Formula, Space group, Functional, Remark, Result
NaZn₂GaTe₄ (sodium zinc gallium telluride), I-42m, r2SCAN+rVV10, -, volume of the unit cell (16 atoms) 491.2 Å³
RbMgAsBrCl5, P1, r2SCAN+SOC, -, unit cell volume 276.1 Å³; number of formula units Z 1
Au₂TeBr₆, R-3, MACE-MPA-0+D3(BJ) (machine-learned potential), -, unit cell volume (hexagonal axes) 820.9 Å³; number of atoms in the cell 27
MnS₂ (manganese sulfide), Pnnm, SevenNet-l3i5 (machine-learned potential), -, cell volume V (6 atoms) 85.05 Å³
Fe-Al compound Fe₂Al, P-3m1, r²SCAN, -, conventional cell volume 36.96 Å³; number of atoms in the cell 3; volume per atom 12.32 Å³
AlB3N2Sb2, Pmm2, r2SCAN+rVV10, -, unit cell volume 132.7 Å³; number of atoms in the cell 8
Ru4RhAl5, P4/mmm, GGA-PBEsol, -, volume of the unit cell 131.6 Å³; number of atoms in the cell 10; volume per atom 13.16 Å³
KIr4O8, I4/m, MACE-MPA-0 (machine-learned potential), -, conventional cell volume (26 atoms) 328.7 Å³; volume per atom 12.64 Å³
SnZn₂GeO₆, R3, LDA, -, unit cell volume (hexagonal axes) 307.0 Å³; number of formula units Z 3
Ba₂FeNbO₆ (barium iron niobium oxide), P4/mmm, GGA-PBEsol, not the ground state, conventional cell volume 131.3 Å³; number of formula units Z 1; volume per atom 13.13 Å³
BaSr3Ca4Bi4S2, Amm2, GGA-PBEsol, -, unit cell volume 941.2 Å³; number of atoms in the cell 28
GeCl₂, Pnma, r²SCAN, -, conventional cell volume 324.7 Å³; number of atoms in the cell 12
GaHfSbO6, P-31c, r2SCAN+rVV10, -, volume of the conventional unit cell 200.9 Å³; number of formula units Z 2
Sr-Au compound SrAu₅, P6/mmm, GGA-PBEsol, -, unit cell volume (Z = 1) 125.0 Å³
RbAgCl₂ (rubidium silver chloride), P4/mmm, LDA, -, cell volume V 101.8 Å³; number of atoms in the cell 4
BaSnS₃ (barium tin sulfide), C222₁, r2SCAN+rVV10, -, cell volume (Z = 4) 572.0 Å³; volume per atom 28.60 Å³
Hf2TaCN2, I4mm, r²SCAN, -, unit cell volume 138.3 Å³; number of atoms in the cell 12; volume per atom 11.52 Å³
Si₂H₂Cl₄, P2₁/c, r2SCAN+D3(BJ), -, conventional cell volume 368.1 Å³; number of atoms in the cell 16
black As, -, r2SCAN+rVV10, doubtful: it relaxed to a cell whose proportions differ from the given one's by over 8%, volume of the conventional unit cell (8 atoms) 188.8 Å³; volume per atom 23.59 Å³
ZrHfCa₂Ge₂O₁₀, P-1, GGA-PBEsol, doubtful: the cell's symmetry or starting geometry may have kept it from a lower structure, conventional cell volume 211.9 Å³; number of formula units Z 1
CaY₂GaO (calcium yttrium gallium oxide), P4/mmm, r²SCAN, -, unit cell volume 103.8 Å³; number of atoms in the cell 5; volume per atom 20.76 Å³
FrPuF₆ (francium plutonium fluoride), R-3, r2SCAN+U, -, volume of the unit cell (hexagonal axes) 481.7 Å³; number of atoms in the cell 24
LiTlZrF6, P312, r²SCAN, -, cell volume (Z = 1) 153.5 Å³
La-Fe-In compound La₁₂Fe₂In₃, I4/mmm, r²SCAN, -, unit-cell volume 1098 Å³; number of formula units Z 2
CuGaSe₂ (copper gallium selenide), R-3m, GGA-PBEsol, -, "cell volume (hexagonal axes, Z = 3) 268.4 Å³"
LiZnGaSe3, Cm, r²SCAN, -, volume of the unit cell (Z = 2) 277.0 Å³; volume per atom 23.08 Å³
YCO, C2/m, r²SCAN, -, unit cell volume 170.6 Å³; number of formula units Z 4
Tl₇Cu₂F₁₁ (thallium copper fluoride), Amm2, r²SCAN, -, unit cell volume (40 atoms) 749.6 Å³; volume per atom 18.74 Å³
Ba₂SiTe₄, P2₁/m, HSE, -, conventional cell volume (14 atoms) 532.9 Å³
GaS, P-6m2, optB88-vdW, -, unit cell volume (Z = 4) 178.2 Å³; volume per atom 22.28 Å³
Pt-Pd compound PtPd₃, P-6m2, EAM (force field), -, cell volume V (Z = 1) 58.89 Å³
Au6AlP3, P21/c, r2SCAN+rVV10, -, cell volume V (80 atoms) 1471 Å³